According to DFT-r2SCAN, FeNiIr2 (space group I4/mmm, no. 139) has an energy above hull of 32 meV/atom, a cohesive energy of 5.98 eV/atom, a states at Fermi level of 0.57 per eV per atom, an unenhanced Sommerfeld coefficient of 5.36 mJ/(mol K²), a density of 16.11 g/cm³ and a formation energy with spin-orbit coupling of -0.093 eV/atom. According to r²SCAN+rVV10, As0.4Te0.25S0.35 glass (remark: a learned potential made the glass) has a vibrational entropy at 300 K of 4.76 k_B per atom and a zero-point energy of 30.1 meV/atom. At the PBEsol+DMFT level, AuAgPd2In (space group Cm, no. 8) shows an electronic heat capacity coefficient γ of 3.770 mJ/(mol K²). At the DFT-r2SCAN level, LaGa2Ge (space group P4/mmm, no. 123) shows an energy above hull of 196 meV/atom, a cohesive energy of 3.84 eV/atom, a states at Fermi level of 0.46 per eV per atom, an unenhanced Sommerfeld coefficient of 4.28 mJ/(mol K²) and a density of 6.63 g/cm³. According to DFT-r2SCAN, Hf2TiNi2Rh2As4 (space group Pm, no. 6) has an isochoric heat capacity (50 K) of 75 J/(mol K), an isochoric heat capacity (100 K) of 173 J/(mol K), an isochoric heat capacity (200 K) of 240 J/(mol K), an isochoric heat capacity (298 K) of 257 J/(mol K), an isochoric heat capacity (600 K) of 271 J/(mol K) and an isochoric heat capacity (1000 K) of 273 J/(mol K). According to DFT-r2SCAN, Ag2AuZn7 (space group Cm, no. 8) has an energy above hull of 68 meV/atom, a cohesive energy of 1.98 eV/atom, a states at Fermi level of 0.25 per eV per atom, an unenhanced Sommerfeld coefficient of 5.9 mJ/(mol K²), a density of 9.18 g/cm³ and a formation energy with spin-orbit coupling of -0.038 eV/atom. At the DFT-PBEsol level, Ba2GaTaO6 (space group Fm-3m, no. 225) shows a lowest optical phonon at the zone centre (negative if imaginary) of 126.1 cm⁻¹, a mean electronic relative permittivity of 4.889, a mean linear thermal expansion coefficient at 300 K of 8.806 10⁻⁶/K, a mean Grüneisen parameter at 300 K of 1.714, a heat capacity at constant pressure at 300 K of 206.7 J/(mol K) and an entropy at 298.15 K of 227.3 J/(mol K). According to DFT-r2SCAN, TaRu3 (space group I4/mmm) has an isochoric heat capacity (50 K) of 28.8 J/(mol K), an isochoric heat capacity (100 K) of 67.6 J/(mol K), an isochoric heat capacity (200 K) of 90.0 J/(mol K), an isochoric heat capacity (298 K) of 95.2 J/(mol K), an isochoric heat capacity (600 K) of 98.4 J/(mol K) and an isochoric heat capacity (1000 K) of 99.2 J/(mol K). According to r²SCAN, harmonic, at constant volume, LaIrO3 (space group Pnma, no. 62) has a harmonic heat capacity at 298 K by r2SCAN of 100.5 J/(mol K). At the DFT-r2SCAN level, Cu3Sn with 6/30 of the Cu sublattice occupied by Pt and 2/10 of the Sn sublattice by Zn (remark: it fails the test of stability) shows a volume change on forming from the elements of -7.85 %, a heat of formation of -0.141 eV/atom and an energy above competing phases of 0.084 eV/atom. According to DFT-r2SCAN, Sc3RhPd2Sn3 (space group P-62m, no. 189) has an energy above hull of 0.0 meV/atom, a cohesive energy of 4.86 eV/atom, a states at Fermi level of 0.29 per eV per atom, an unenhanced Sommerfeld coefficient of 6.21 mJ/(mol K²), a density of 7.79 g/cm³ and a formation energy with spin-orbit coupling of -0.915 eV/atom. According to DFT-r2SCAN, YCo4In6 (space group C2) has an energy above hull of 86 meV/atom, a cohesive energy of 3.51 eV/atom, a states at Fermi level of 0.35 per eV per atom, an unenhanced Sommerfeld coefficient of 9.0 mJ/(mol K²) and a density of 7.80 g/cm³.